| Crystal | Space group | Case | Functional | Remark | Result |
|---|---|---|---|---|---|
| ScZrRuCu | Imm2 | - | HSE06 | - | near-Fermi-level density of states (DOS, window half-width ≈ 0.4 eV) 0.486 states/eV per atom |
| Ag2CuF4 | C2/m | - | r²SCAN | has imaginary modes | minimum phonon frequency (negative if imaginary) -79 1/cm; maximum phonon frequency 621 1/cm; highest zone-centre LO frequency 621 1/cm |
| MnTa3Te8 | R3m, No. 160 | - | HSE06 | - | calculated energy gap 0.0 eV |
| CaC2-type barium peroxide | - | carbon substituting for oxygen (C(O)) | HSE06 | further charges may be stable | charge-state transition level (1+/0) referenced to the VBM 1.05 eV; charge-state transition level (1+/0) under the CBM 2.76 eV |
| AgSiF5 | C2/c, No. 15 | (110) surface, 2 F termination above Si, from the bulk band edges | HSE06 | - | surface EA 3.6 eV |
| Mn2Ge3O8 | C2/m | - | r²SCAN+U | - | elastic stiffness C44 92.4 GPa; elastic stiffness C55 57.4 GPa; elastic stiffness C66 28.4 GPa; elastic stiffness C15 16.2 GPa; elastic stiffness C25 -10.9 GPa; elastic stiffness C35 -64.7 GPa |
| NiAl2 | I4/mmm | - | r²SCAN | - | absorption cross section per unit volume of a small sphere in water from 400 to 700 nm 19 μm²/μm³; absorption cross section per unit volume of a small sphere in water from 700 to 1350 nm 7.0 μm²/μm³ |
| Hf2ZrN2 | R-3m, No. 166 | - | r²SCAN | - | occupation n_5d per Hf atom 2.7; occupied Hf 5d band centre relative to E_F -2.29 eV; occupation n_4d per Zr atom 2.5; occupied Zr 4d band centre relative to E_F -4.21 eV; occupation n_2p per N atom 4.1; occupied N 2p band centre relative to E_F -5.30 eV |